| formula | space group | case | method | density of states within about 0.2 eV of the Fermi level [states/eV per atom] | largest spin moment on one atom [μB] | largest orbital moment on one atom, in size [μB] |
|---|---|---|---|---|---|---|
| ScNbMnFe | P42/mmc | +3% biaxial strain in the (001) plane | PBEsol+SOC | 0.937 | 0.528 | 0.019 |